Calculated properties

Task: estimate the r²SCAN result for Ag$_2$Ga$_8$Ir (C2/m).
Answer: ρλ product along the least favorable axis 30.4 ×10⁻¹⁶ Ω m²

Task: estimate the r2SCAN shifted to the HSE06 gap result for Pu2Br2F3 (C2/m).
Answer: refractive index n$_b$ at 589 nm 1.94, n(589 nm) at 20° from c 1.98 and refractive index for 589 nm light polarised at an angle of 47° to the a-axis 2.59

Q: What does r2SCAN+SOC give for the (100) surface of BaCa2Au2 (I4/mmm) (9.6 Å film) (remark: doubtful)?
A: The density of states within about 0.2 eV of the Fermi energy is 0.693 states/eV per atom.

Task: estimate the r2SCAN+rVV10 result for Ag$_2$Cl$_8$CuPu (P$\bar{1}$).
Answer: calculated minimum direct band gap 0.39 eV and calculated energy gap including spin-orbit interaction 0.50 eV

Q: What does r2SCAN+rVV10 and r2SCAN give for HgZnSe2 (Pmn21)?
A: The max. thickness-shear k² is 2.0 %, the largest thin-film piezoelectric coefficient e$_{31}$,f is 0.35 C m⁻² and the energy harvesting figure of merit in the optimum orientation is 0.96 GPa.

Task: estimate the MACE-MPA-0 (machine-learned potential) result for TiGa7 (Fm-3m) (+1% biaxial strain in the (001) plane).
Answer: strain energy 1.028 meV per atom and mean biaxial stress (tension positive) 0.945 GPa

Task: estimate the r2SCAN+rVV10 result for C$_{26}$H$_{20}$N$_2$O$_4$S$_4$ (P$\bar{1}$).
Answer: average Bader charge of C 0.20 e, average Bader charge of H 0.05 e, average Bader charge of O -1.21 e, average Bader charge of N -1.26 e and average Bader charge of S 0.29 e

Q: What does r²SCAN give for AlPtSSc$_2$ (P4/nmm)?
A: The Al-site V$_{zz}$ is -1.96 ×10²¹ V/m², the aluminum electric field gradient (EFG) asymmetry parameter is 0.00, the magnitude of e²qQ/h at the Al site is 6.93 MHz, the max. NQR freq. (Al) is 2.08 MHz, the S-site V$_{zz}$ is -2.25 ×10²¹ V/m² and the sulfur electric field gradient (EFG) asymmetry parameter is 0.00.

Task: estimate the r²SCAN result for Ba$_3$In$_4$Mg$_4$ (Immm) (remark: metallic, and in good metals electrons carry most of the heat).
Answer: B/G ratio 1.51, speed of sound (longitudinal) 3.58 km s⁻¹, sound velocity v$_T$ (shear mode) 2.12 km s⁻¹, Debye sound velocity v$_D$ 2.35 km s⁻¹, T$_{Debye}$ 221 K and minimum lattice thermal conductivity 0.43 W/(m·K)

Task: estimate the r²SCAN result for Co$_4$Ga$_2$IrNi (R$\bar{3}$m).
Answer: density 10.83 g cm⁻³, average nearest-neighbor distance ⟨d$_{NN}$⟩ 2.452 Å, lattice parameter along the a axis 4.077 Å, c 20.00 Å and average Ir-site bond length (8 nearest neighbors) 2.517 Å

Q: What does HSE06 with spin–orbit coupling give for Cu$_4$P$_8$Si (I4$_1$/a)?
A: The electrical conductivity per relaxation time σ/τ of the undoped material at 900 K is 0.00011 ×10¹⁸ per Ω m s.

Task: estimate the r2SCAN with spin–orbit coupling result for n-type carriers in B-type O$_3$Sc$_2$.
Answer: maximum power factor divided by relaxation time at 300 K 6.7 ×10¹⁰ W/(m K² s), maximum power factor divided by relaxation time at 600 K 14 ×10¹⁰ W/(m K² s) and maximum power factor divided by relaxation time at 900 K 19 ×10¹⁰ W/(m K² s)